{"formula": "Na3Ce3InS8", "sg": "R-3m, no. 166", "xc": "r2SCAN+rVV10", "cell volume V (hexagonal axes) [Å³]": 1112, "number of formula units Z": 3, "volume per atom [Å³]": 24.71}
{"formula": "NH4Br3", "sg": "Cm, no. 8", "xc": "r2SCAN+rVV10", "cell volume V [Å³]": 277.4, "number of formula units Z": 2, "volume per atom [Å³]": 17.34}